DFT results

Ca2GaAl2 (space group C2/m), (010) surface, 6.7 Å film / r²SCAN / average nearest-neighbor distance ⟨dNN⟩ 2.831 angstrom / height difference between the highest and lowest nuclei in the film 4.683 angstrom / smallest interatomic separation 2.607 angstrom
melt-quenched amorphous Ti–Zr–Si–B (37 at.% Ti, 27 at.% Zr, 16 at.% Si and 20 at.% B) / r²SCAN (remark: a learned potential made the glass) / harmonic specific heat at 100 K 0.227 J/(g K) / harmonic specific heat at 150 K 0.318 J/(g K) / harmonic specific heat at 200 K 0.375 J/(g K) / harmonic specific heat at 250 K 0.411 J/(g K) / harmonic specific heat at 300 K 0.435 J/(g K) / harmonic specific heat at 400 K 0.463 J/(g K)
Y8RhZn2 (space group C2/m) / r²SCAN / stiffness coefficient c11 86.1 GPa / stiffness coefficient c12 36.0 GPa / stiffness coefficient c13 42.8 GPa / stiffness coefficient c22 79.0 GPa / stiffness coefficient c23 37.0 GPa / stiffness coefficient c33 86.8 GPa
AsO5P (021) surface (space group P212121, no. 19) / r²SCAN (remark: perhaps lowered by a distortion) / surface energy 1.14 J/m²
stannite-type CuInS4Zn2, temperature: 300, mass of: Zn, mass: 200.6 / Boltzmann equation in the hybrid HSE06, with Zn's mass set to 200.6 / off-diagonal share of the phonon thermal conductivity at 300 K in an HSE06 BTE calculation with the mass of one atomic species changed 0.85 % / four-phonon scattering fraction for heat-carrying phonons at 300 K (BTE, HSE06, one element's mass changed) 15.5 % / κL-weighted median phonon MFP at 300 K (HSE06 BTE, one element's atomic mass modified) 283.9 nm / a-axis lattice thermal conductivity at 300 K (BTE, HSE06, atomic mass of one element modified) 11.49 W m⁻¹ K⁻¹ / lattice thermal conductivity along the b axis at 300 K from the Boltzmann transport equation in HSE06 with the atomic mass of one element changed 11.49 W m⁻¹ K⁻¹ / κ_lat,c (300 K, BTE, HSE06, mass substitution on one element) 10.93 W m⁻¹ K⁻¹
AsLuO6Ra2 (space group Fm-3m, no. 225) / r²SCAN / E_hull 110 meV atom⁻¹ / cohesive energy 5.44 eV/atom / mass per unit volume 9.46 g/cm^3 / formation enthalpy with spin-orbit coupling -2.717 eV/atom
Sr3Cu2O4Cl2 (space group I4/mmm) / r2SCAN+U / maximum sphere-projected spin moment 0.56 μB
L21 AlHfNi2 / r²SCAN / density of states at the Fermi level with spin-orbit coupling 0.66 per eV per atom / cohesive energy per atom with spin-orbit coupling (SOC) 5.33 eV/atom
La4N2Se3 (space group Pnma, no. 62) / r2SCAN + spin-orbit coupling / energy separation of the spin-split valence bands 0.00 meV / linear-in-k valence-band spin-splitting parameter 0.00 eV Å / energy separation of the spin-split conduction bands 0.00 meV / conduction-band spin-splitting coefficient α 0.00 eV Å
Nb6PdPt (space group Pm-3) / r²SCAN / CIE 1976 lightness 85 / CIELAB a* -2 / b* coordinate in CIELAB colour space -1 / chroma C* 2
film of tetragonal WSi2(001) on thortveitite-type In2Si2O7(010) / r2SCAN+rVV10 / d_min (film–substrate) 1.72 angstrom / dipole potential step across the interface 1.20 eV
4H-CSi, Al_Si-Va_Si associate / r²SCAN (remark: Al_Si–v_Si can rearrange into a lower defect) / triple acceptor level (3-/2-) above Ev 2.32 eV
T′-La2CuO4 (space group I4/mmm) / DFT-LDA / density of states within about 0.2 eV of the Fermi energy 0.133 states/eV per atom
Hf3OZn (space group Cmcm, no. 63) / PET-OMat-S (machine-learned potential) (remark: without LO-TO splitting) / highest phonon wavenumber at q = 0 (without LO–TO splitting) 414 cm-1
GaPd3 (space group P4/mbm, no. 127) / r²SCAN / volume per atom 14.8 A^3/atom
glassy tantalum gallium zirconium oxide (Ga/(Ta+Ga+Zr) = 0.08, Zr/(Ta+Ga+Zr) = 0.07) / r2SCAN+rVV10 (remark: a learned potential made the glass) / mass density ρm 7.147 g/cm^3 / elastic modulus (E) 91.828 GPa / mean cation coordination number 5.594 / avg. bond length 1.965 angstrom / formation energy -2.991 eV/atom
CaCu (space group Pm-3m, no. 221) / HSE / bulk modulus B0 35 GPa
MgGeN2 (space group I-42d), Sb on Ge's site, in equilibrium with the phases into which the crystal would decompose / r2SCAN with HSE06 band edges / defect formation energy of the +1 charge state for EF at the valence band edge -0.03 eV
film of hexagonal WC(11-20) on tetragonal NbP(101) / r2SCAN+rVV10 / work of separation 3.65 J/m² / d_min (film–substrate) 1.78 angstrom / contact potential across the interface 0.16 eV
AsNiTa (space group Pnma, no. 62) / GGA-PBEsol / volume per atom 13.8 A^3/atom
Bi4F2OSr8 (space group I4/mmm, no. 139) / r2SCAN and r2SCAN+rVV10 (remark: has imaginary modes) / electronic dielectric constant 7.61 / RI 2.76 / Δn 0.147 / normal-incidence reflectivity from ε∞ 0.219 / electronic part of the polarisability (αel) 72.9 Å³ per formula unit / largest ωLO among the polar modes 325 cm-1
AlNb6W5 (space group Immm, no. 71) / r²SCAN / CIE 1976 lightness 81 / CIELAB a* 1 / b* coordinate in CIELAB colour space 4 / chroma C* 5
Sr2Pd6Sb (space group C2/m) / r²SCAN / electric field gradient Vzz at Sr 1.52 ×10²¹ V/m² / Sr-site field-gradient asymmetry parameter 0.01 / magnitude of CQ(Sr) 11.2 MHz / highest-frequency Sr NQR line 1.87 MHz / electric field gradient Vzz at Sb -8.02 ×10²¹ V/m² / Sb-site field-gradient asymmetry parameter 0.70
ordered CuGa0.5Al0.5S2 (space group I-4, no. 82), at 600 K / r²SCAN / phonon thermal conductivity (κph) 3.6 W m⁻¹ K⁻¹ / κ_lat without phonon-isotope scattering 3.6 W m⁻¹ K⁻¹ / lattice contribution to the thermal conductivity with 100 nm grains 1.8 W m⁻¹ K⁻¹ / lattice heat diffusivity 1.6 mm²/s / CV 2.17 MJ/(m³ K) / heat-capacity-weighted anharmonic phonon linewidth as a percentage of frequency 5.9